First-principles data

HISS gives GaKPo2 (space group #140) a volume of the conventional unit cell (Z = 4) of 558.2 Å³.

r2SCAN gives NpBa2TlF8 (space group #119) a volume of the conventional unit cell (Z = 2) of 453.8 Å³ and a volume per atom of 18.91 Å³.